{"compound": "TiTaMnPt", "space_group": "F-43m", "method": "PBEsol", "unit cell volume (16 atoms) [Å³]": 236.2}
{"compound": "spinel Ga2CuO4", "space_group": "No. 227", "method": "PBE", "conventional cell volume (56 atoms) [Å³]": 601.9}
{"compound": "MoTiN", "space_group": "No. 129", "method": "HSE06", "volume of the unit cell (6 atoms) [Å³]": 69.47}
{"compound": "Sn3Na", "space_group": "No. 221", "method": "r²SCAN", "volume of the unit cell [Å³]": 104.6, "number of atoms in the cell": 4}
{"compound": "IrGeP", "space_group": "No. 31", "method": "r²SCAN", "unit-cell volume [Å³]": 95.46, "number of formula units Z": 2}
{"compound": "Zn2CdMgO4", "space_group": "No. 6", "method": "MACE-MPA-0+D3(BJ) (machine-learned potential)", "unit-cell volume [Å³]": 104.5, "number of atoms in the cell": 8, "volume per atom [Å³]": 13.07}
{"compound": "Ni3RuTi4Si4", "space_group": "No. 6", "method": "r²SCAN", "cell volume V (Z = 1) [Å³]": 160.1, "volume per atom [Å³]": 13.34}
{"compound": "C8H6N2O2S4", "space_group": "No. 2", "method": "rVV10", "conventional cell volume (Z = 1) [Å³]": 267.6}
{"compound": "Co2Zr2Hf3", "space_group": "No. 12", "method": "SevenNet-0 (machine-learned potential)", "volume of the conventional unit cell (14 atoms) [Å³]": 265.3}
{"compound": "MgSc2CSn", "space_group": "No. 123", "method": "BEEF-vdW", "cell volume V [Å³]": 91.54, "number of formula units Z": 1}
{"compound": "R-phase FeBiO3", "method": "B3LYP", "conventional cell volume (hexagonal axes, 30 atoms) [Å³]": 393.3}
{"compound": "Ta2Hf2N5", "space_group": "No. 12", "method": "r²SCAN", "cell volume V (Z = 2) [Å³]": 211.5}